DFT results

Calculations on Ca$_6$Au$_2$NS in P2$_1$/c with r²SCAN+rVV10 yield a plasma frequency of 2.06 eV, a rms Fermi velocity of 2.50 ×10⁵ m/s, a resistivity times mean free path of 31.0 ×10⁻¹⁶ Ω m², a lowest plasma frequency of 1.78 eV, a highest plasma frequency of 2.42 eV and a resistivity times mean free path along best axis of 24.2 ×10⁻¹⁶ Ω m².
Calculations on the Au-Zn compound Au$_3$Zn$_5$ in C2/m with r²SCAN yield a plasma frequency of 5.24 eV, a rms Fermi velocity of 10.9 ×10⁵ m/s, a resistivity times mean free path of 20.8 ×10⁻¹⁶ Ω m², a lowest plasma frequency of 5.11 eV, a highest plasma frequency of 5.44 eV and a resistivity times mean free path along best axis of 18.4 ×10⁻¹⁶ Ω m².
Calculations on the K-Au compound K$_3$Au$_2$ in Immm with r²SCAN yield a plasma frequency of 2.71 eV, a rms Fermi velocity of 5.35 ×10⁵ m/s, a resistivity times mean free path of 36.4 ×10⁻¹⁶ Ω m², a lowest plasma frequency of 2.32 eV, a highest plasma frequency of 3.13 eV and a resistivity times mean free path along best axis of 26.8 ×10⁻¹⁶ Ω m².
Calculations on the Ca-La-Ni-Al compound CaLaNi$_2$Al$_4$ in Amm2 with r²SCAN yield a plasma frequency of 3.58 eV, a rms Fermi velocity of 3.96 ×10⁵ m/s, a resistivity times mean free path of 16.7 ×10⁻¹⁶ Ω m², a lowest plasma frequency of 3.24 eV, a highest plasma frequency of 4.16 eV and a resistivity times mean free path along best axis of 13.2 ×10⁻¹⁶ Ω m².
With r²SCAN, we obtain for Pd$_4$BBi in C2/c a plasma frequency of 4.29 eV, a rms Fermi velocity of 6.07 ×10⁵ m/s, a resistivity times mean free path of 17.2 ×10⁻¹⁶ Ω m², a lowest plasma frequency of 3.71 eV, a highest plasma frequency of 4.56 eV and a resistivity times mean free path along best axis of 15.4 ×10⁻¹⁶ Ω m².
With r²SCAN, we obtain for CaSn5 in Cmmm a plasma frequency of 5.91 eV, a rms Fermi velocity of 9.01 ×10⁵ m/s, a resistivity times mean free path of 13.8 ×10⁻¹⁶ Ω m², a lowest plasma frequency of 5.27 eV, a highest plasma frequency of 6.21 eV and a resistivity times mean free path along best axis of 12.4 ×10⁻¹⁶ Ω m².
With r²SCAN, we obtain for vanadium chromium boride (V$_2$CrB$_2$) in P4/mbm a plasma frequency of 2.99 eV, a rms Fermi velocity of 3.41 ×10⁵ m/s, a resistivity times mean free path of 20.5 ×10⁻¹⁶ Ω m², a lowest plasma frequency of 2.93 eV, a highest plasma frequency of 3.11 eV and a resistivity times mean free path along best axis of 18.9 ×10⁻¹⁶ Ω m².
With r²SCAN, we obtain for the Fe-Pd-Au compound FePd$_3$Au$_2$ in Cmmm a plasma frequency of 5.13 eV, a rms Fermi velocity of 6.20 ×10⁵ m/s, a resistivity times mean free path of 14.4 ×10⁻¹⁶ Ω m², a lowest plasma frequency of 5.06 eV, a highest plasma frequency of 5.19 eV and a resistivity times mean free path along best axis of 13.3 ×10⁻¹⁶ Ω m².
Calculations on the Mg-Co-Pd-In compound Mg$_3$CoPd$_2$In$_3$ in P$\bar{6}$2m with r²SCAN yield a plasma frequency of 3.54 eV, a rms Fermi velocity of 5.08 ×10⁵ m/s, a resistivity times mean free path of 22.1 ×10⁻¹⁶ Ω m², a lowest plasma frequency of 3.46 eV, a highest plasma frequency of 3.70 eV and a resistivity times mean free path along best axis of 19.4 ×10⁻¹⁶ Ω m².
Calculations on ZrNbB3 in Cmcm with r²SCAN yield a plasma frequency of 4.12 eV, a rms Fermi velocity of 6.91 ×10⁵ m/s, a resistivity times mean free path of 21.2 ×10⁻¹⁶ Ω m², a lowest plasma frequency of 3.80 eV, a highest plasma frequency of 4.54 eV and a resistivity times mean free path along best axis of 17.6 ×10⁻¹⁶ Ω m².
Calculations on Sc$_4$BSe$_3$ in Cmmm with r²SCAN yield a plasma frequency of 3.33 eV, a rms Fermi velocity of 5.41 ×10⁵ m/s, a resistivity times mean free path of 24.6 ×10⁻¹⁶ Ω m², a lowest plasma frequency of 2.97 eV, a highest plasma frequency of 3.61 eV and a resistivity times mean free path along best axis of 22.5 ×10⁻¹⁶ Ω m².
Calculations on CaMg5 in P6/mmm with r²SCAN yield a plasma frequency of 5.15 eV, a rms Fermi velocity of 7.04 ×10⁵ m/s, a resistivity times mean free path of 14.2 ×10⁻¹⁶ Ω m², a lowest plasma frequency of 4.97 eV, a highest plasma frequency of 5.49 eV and a resistivity times mean free path along best axis of 13.1 ×10⁻¹⁶ Ω m².
With r²SCAN, we obtain for BaCaPt2 in P-6m2 a plasma frequency of 1.93 eV, a rms Fermi velocity of 3.51 ×10⁵ m/s, a resistivity times mean free path of 53.4 ×10⁻¹⁶ Ω m², a lowest plasma frequency of 1.80 eV, a highest plasma frequency of 2.17 eV and a resistivity times mean free path along best axis of 47.9 ×10⁻¹⁶ Ω m².
With r²SCAN, we obtain for the Sc-Mg-Ni compound Sc$_8$MgNi$_2$ in C2/m a plasma frequency of 1.51 eV, a rms Fermi velocity of 1.65 ×10⁵ m/s, a resistivity times mean free path of 39.3 ×10⁻¹⁶ Ω m², a lowest plasma frequency of 0.85 eV, a highest plasma frequency of 2.23 eV and a resistivity times mean free path along best axis of 19.8 ×10⁻¹⁶ Ω m².
With r²SCAN, we obtain for Zr2In3 in Fdd2 a plasma frequency of 3.09 eV, a rms Fermi velocity of 4.40 ×10⁵ m/s, a resistivity times mean free path of 24.0 ×10⁻¹⁶ Ω m², a lowest plasma frequency of 2.55 eV, a highest plasma frequency of 3.75 eV and a resistivity times mean free path along best axis of 17.2 ×10⁻¹⁶ Ω m².
With r²SCAN, we obtain for the Mg-Ta-Rh compound Mg$_4$TaRh$_5$ in P4/mmm a plasma frequency of 3.88 eV, a rms Fermi velocity of 4.94 ×10⁵ m/s, a resistivity times mean free path of 17.4 ×10⁻¹⁶ Ω m², a lowest plasma frequency of 3.33 eV, a highest plasma frequency of 4.12 eV and a resistivity times mean free path along best axis of 15.5 ×10⁻¹⁶ Ω m².
With r²SCAN, we obtain for the Sr-Sc-Ga-Al compound SrScGa$_2$Al$_2$ in P$\bar{3}$m1 a plasma frequency of 3.84 eV, a rms Fermi velocity of 4.84 ×10⁵ m/s, a resistivity times mean free path of 17.6 ×10⁻¹⁶ Ω m², a lowest plasma frequency of 3.69 eV, a highest plasma frequency of 3.91 eV and a resistivity times mean free path along best axis of 16.3 ×10⁻¹⁶ Ω m².
Calculations on In$_4$I$_4$Br in C2/m with r²SCAN+rVV10 yield a plasma frequency of 1.80 eV, a rms Fermi velocity of 3.16 ×10⁵ m/s, a resistivity times mean free path of 51.1 ×10⁻¹⁶ Ω m², a lowest plasma frequency of 1.30 eV, a highest plasma frequency of 2.23 eV and a resistivity times mean free path along best axis of 35.0 ×10⁻¹⁶ Ω m².
Calculations on the Mg-Ir-Sn compound MgIr$_2$Sn in P4/mmm with r²SCAN yield a plasma frequency of 5.00 eV, a rms Fermi velocity of 7.17 ×10⁵ m/s, a resistivity times mean free path of 14.9 ×10⁻¹⁶ Ω m², a lowest plasma frequency of 4.22 eV, a highest plasma frequency of 6.27 eV and a resistivity times mean free path along best axis of 8.93 ×10⁻¹⁶ Ω m².
Calculations on titanium antimonide (TiSb$_2$) in C2/m with r²SCAN yield a plasma frequency of 3.38 eV, a rms Fermi velocity of 3.72 ×10⁵ m/s, a resistivity times mean free path of 16.7 ×10⁻¹⁶ Ω m², a lowest plasma frequency of 2.65 eV, a highest plasma frequency of 4.05 eV and a resistivity times mean free path along best axis of 11.9 ×10⁻¹⁶ Ω m².
Calculations on the Mg-Pd-Bi compound Mg$_4$PdBi in C2/c with r²SCAN yield a plasma frequency of 3.47 eV, a rms Fermi velocity of 5.73 ×10⁵ m/s, a resistivity times mean free path of 25.6 ×10⁻¹⁶ Ω m², a lowest plasma frequency of 2.85 eV, a highest plasma frequency of 4.19 eV and a resistivity times mean free path along best axis of 20.0 ×10⁻¹⁶ Ω m².
With r²SCAN, we obtain for the Zr-Pd-Zn compound Zr$_2$Pd$_3$Zn$_2$ in C2/m a plasma frequency of 3.55 eV, a rms Fermi velocity of 3.78 ×10⁵ m/s, a resistivity times mean free path of 16.0 ×10⁻¹⁶ Ω m², a lowest plasma frequency of 3.19 eV, a highest plasma frequency of 3.77 eV and a resistivity times mean free path along best axis of 13.9 ×10⁻¹⁶ Ω m².
Calculations on the La-Ni-Ag compound LaNi$_2$Ag$_3$ in P6/mmm with r²SCAN yield a plasma frequency of 3.66 eV, a rms Fermi velocity of 5.30 ×10⁵ m/s, a resistivity times mean free path of 20.7 ×10⁻¹⁶ Ω m², a lowest plasma frequency of 3.35 eV, a highest plasma frequency of 4.23 eV and a resistivity times mean free path along best axis of 16.2 ×10⁻¹⁶ Ω m².
Calculations on scandium rhodium antimonide (ScRhSb) in F$\bar{4}$3m with r²SCAN yield a plasma frequency of 4.43 eV, a rms Fermi velocity of 4.23 ×10⁵ m/s and a resistivity times mean free path of 11.4 ×10⁻¹⁶ Ω m².